Computed values

O11V2W2 [C2/m, no. 12] was studied in DFT (r2SCAN), where its unit cell volume equals 395.4 Å³, its number of formula units Z equals 2 and its volume per atom equals 13.18 Å³.

Within rigid-ion Morse (force field), brookite O2Ti [Pbca, no. 61] is found to have a unit cell volume (24 atoms) of 259.5 Å³.

Within DFT (r2SCAN), AsLaO3 [R3m, no. 160] is found to have a unit cell volume (hexagonal axes, Z = 3) of 302.6 Å³ and a volume per atom of 20.17 Å³.

CaIn2O6Ti [Pca2_1, no. 29] was studied in DFT (r2SCAN), where its unit cell volume equals 487.6 Å³ and its number of formula units Z equals 4.

Al3In2P2Sb3 [R3m, no. 160] was studied in hybrid DFT (HSE06), where its unit cell volume (hexagonal axes) equals 832.6 Å³, its number of atoms in the cell equals 30 and its volume per atom equals 27.75 Å³.

AlInO5Si [Pnma, no. 62] was studied in DFT (r2SCAN), where its unit cell volume equals 365.8 Å³, its number of formula units Z equals 4 and its volume per atom equals 11.43 Å³.

Ga4Hf3Mo2Ti3 [C2/m, no. 12] was studied in SevenNet-0 (machine-learned potential), where its unit cell volume equals 415.0 Å³ and its number of formula units Z equals 2.

Bi4S5Sb4Se6Te [Pm, no. 6] was studied in PET-MAD-S 1.6+D3(BJ) (machine-learned potential), where its unit cell volume (20 atoms) equals 545.2 Å³ and its volume per atom equals 27.26 Å³.

Within DFT (r2SCAN), Cd31FeO16Te16 [C2] is found to have a unit cell volume (Z = 2) of 3021 Å³.

C2K2O6Sr [R-3m, no. 166] was studied in DFT (r2SCAN), where its unit cell volume (hexagonal axes, 33 atoms) equals 492.8 Å³.

Within rev-vdW-DF2, CdSSeZn [R3m, no. 160] is found to have a unit cell volume (hexagonal axes) of 291.9 Å³ and a number of atoms in the cell of 12.

Within r²SCAN+rVV10, MoNbS5Zr [P1, no. 1] is found to have a unit cell volume (80 atoms) of 1502 Å³.

AgF2PS [P2_1/c, no. 14] was studied in DFT (r2SCAN), where its unit cell volume (20 atoms) equals 362.4 Å³.

ullmannite-type BiIrSe was studied in hybrid DFT (HSE06), where its unit cell volume equals 250.7 Å³ and its number of formula units Z equals 4.

Ca3OSi [Imma, no. 74] was studied in SOGGA, where its unit cell volume (Z = 4) equals 404.6 Å³.

Within DFT (LDA), Ga2TiZn [P4/mmm, no. 123] is found to have a unit cell volume (4 atoms) of 56.40 Å³ and a volume per atom of 14.10 Å³.

Within r²SCAN+rVV10, IrMoSb4C6O6F26 [P1] is found to have a unit cell volume of 640.6 Å³ and a number of formula units Z of 1.

Within DFT-PBEsol, Si7Sn9 [Cmm2, no. 35] is found to have a unit cell volume of 884.7 Å³ and a number of atoms in the cell of 32.

wurtzite CdS [P6_3mc, no. 186] was studied in SevenNet-l3i5+D3(BJ) (machine-learned potential), where its unit cell volume equals 101.1 Å³, its number of formula units Z equals 2 and its volume per atom equals 25.28 Å³.

Within DFT (r2SCAN), Ga12La4Pt [Im-3m, no. 229] is found to have a unit cell volume of 700.7 Å³, a number of atoms in the cell of 34 and a volume per atom of 20.61 Å³.

Li2MoO6Ti [R3, no. 146] was studied in r²SCANh, where its unit cell volume (hexagonal axes, Z = 3) equals 298.2 Å³.

α-GeTe was studied in DFT (r2SCAN), where its unit cell volume (hexagonal axes, 6 atoms) equals 167.7 Å³ and its volume per atom equals 27.95 Å³.

Within r²SCAN+rVV10, Pt2S6Ti [P-31m, no. 162] is found to have a unit cell volume (Z = 1) of 177.0 Å³ and a volume per atom of 19.67 Å³.

Within r²SCAN+rVV10, MgNb2Ir3 [P4/mmm] is found to have a unit cell volume (6 atoms) of 92.97 Å³ and a volume per atom of 15.50 Å³.

Al4CuIr5 [P4/mmm, no. 123] was studied in DFT-PBEsol, where its unit cell volume equals 132.2 Å³, its number of atoms in the cell equals 10 and its volume per atom equals 13.22 Å³.

Within DFT (r2SCAN), LiPbBiF8 [I-4] is found to have a unit cell volume (22 atoms) of 294.8 Å³.

Within DFT-PBEsol, HgMg2SSe3Zn [Cm, no. 8] is found to have a unit cell volume (16 atoms) of 397.7 Å³.

Ti [Cccm, no. 66] was studied in r²SCAN+SOC, where its unit cell volume equals 206.4 Å³ and its number of atoms in the cell equals 12.

B4Co2Ta [Immm, no. 71] was studied in r²SCAN+rVV10, where its unit cell volume equals 116.3 Å³, its number of atoms in the cell equals 14 and its volume per atom equals 8.306 Å³.

Within DFT (r2SCAN), CaCuGe2Rh [I-4m2, no. 119] is found to have a unit cell volume (Z = 2) of 176.5 Å³ and a volume per atom of 17.65 Å³.

Al3AsInSb3 [P3m1, no. 156] was studied in SCAN+rVV10, where its unit cell volume equals 229.5 Å³ and its number of formula units Z equals 1.

Within DFT (r2SCAN), CoNiSnY2 [Pm, no. 6] is found to have a unit cell volume of 100.4 Å³ and a number of formula units Z of 1.